We ran r²SCAN+rVV10 on MgSc4Te4Se in R3m and found that its net magnetic moment is 0.00 μB per formula unit.
When Ir7La16MnO48 in No. 2 is calculated with DFT-r2SCAN (remark: the magnetic order is undecided), the magnetic moment is 10.00 μB per formula unit.
When AlCoPtZr in No. 216 is calculated with vdW-DF2 (remark: not the ground state), the magnetic moment is 1.65 μB/formula unit.
When Cu16O24PbSr7 in No. 47 is calculated with r²SCAN+U, the total magnetic moment is 0.00 μB per formula unit.
When Ca5ClSb3 in No. 193 is calculated with r²SCAN+rVV10, the magnetic moment per formula unit is 0.00 μB.
When O3Tl2V in No. 62 is calculated with DFT-r2SCAN, the net magnetic moment is 1.00 μB/formula unit.
When AuBiZn2 in No. 11 is calculated with r²SCAN+rVV10, the total spin moment is 0.00 μB/formula unit.
When Cl4Po in No. 141 is calculated with DFT-r2SCAN, the total spin moment is 0.00 μB per formula unit.
We ran DFT-r2SCAN on LiO4SbV in No. 95 (remark: another spin order may be lower) and found that its net magnetic moment is 1.00 μB per formula unit.
We ran DFT-r2SCAN on GdLi3N2 in No. 206 and found that its magnetic moment is 0.00 μB per formula unit.
When perovskite O3ScY is calculated with DFT-r2SCAN, the net moment per formula unit is 0.00 μB.
We ran WC on Au8Cu2Mn in No. 12 (remark: another spin order may be lower) and found that its total moment μ_tot is 4.15 μB per formula unit.
When Ca4FeO5 in No. 166 is calculated with r²SCAN+U (remark: the magnetic order is undecided), the total magnetic moment per formula unit is 0.00 μB.
We ran r²SCAN+rVV10 on BiCsIn3 in No. 129 and found that its total moment μ_tot is 0.00 μB per formula unit.
We ran DFT-r2SCAN on Cr2F8KRb in No. 59 and found that its net magnetic moment is 0.00 μB/formula unit.
We ran DFT-r2SCAN on WRuB in Pmma and found that its total magnetic moment is 0.00 μB per formula unit.
We ran DFT-r2SCAN on B4O7Sr in No. 31 and found that its total moment μ_tot is 0.00 μB per formula unit.
When Pd3Rh2 in No. 166 is calculated with DFT-r2SCAN (remark: the magnetic order is undecided), the total magnetic moment per formula unit is 0.63 μB.
We ran DFT-r2SCAN on AsP3Sn2Zn2 in No. 5 and found that its total magnetic moment per formula unit is 0.00 μB.
When ZnCoCr3AlSe8 in R3m is calculated with DFT-HSE06 (remark: not the ground state), the total spin moment is 12.00 μB per formula unit.
We ran DFT-r2SCAN on YSnRuO6 in Pna21 and found that its magnetic moment is 0.00 μB/formula unit.
We ran DFT-PBEsol on MnTe5 in Cmmm (remark: not the ground state) and found that its magnetic moment per formula unit is 3.79 μB.
When AlCoIrNb in No. 131 is calculated with PBEsol+SOC (remark: another spin order may be lower), the magnetic moment is 1.78 μB per formula unit.
We ran DFT-r2SCAN on Ca2ClFeO3 in No. 129 and found that its magnetic moment per formula unit is 0.00 μB.
We ran r²SCAN+rVV10 on InNb in No. 123 and found that its magnetic moment is 0.00 μB per formula unit.
When Co2NNb4 in No. 227 is calculated with DFT-r2SCAN, the net magnetic moment is 3.02 μB per formula unit.
We ran DFT-r2SCAN on CaMgO2 in No. 166 and found that its total spin moment per formula unit is 0.00 μB.
When Se8SiV4 in No. 216 is calculated with DFT-HSE06 (remark: other calculations of this phase find no net moment), the magnetic moment is 4.64 μB/formula unit.
We ran DFT-PBE on Al2Ba in No. 227 and found that its magnetic moment is 0.00 μB per formula unit.
When Co4NbTa in No. 164 is calculated with WC (remark: another spin order may be lower), the magnetic moment is 2.00 μB per formula unit.
We ran optB88-vdW on hexagonal perovskite Cl3NiRb (remark: not the ground state) and found that its net magnetic moment is 2.0 μB/formula unit.
When CeRhSn in No. 189 is calculated with DFT-r2SCAN (remark: the magnetic order is undecided), the total spin moment per formula unit is 0.00 μB.